Computed values

BaSbAsO$_{6}$ in P312, No. 149; DFT (r2SCAN); volume of the unit cell (Z = 1): 132.3 Å³; volume per atom: 14.69 Å³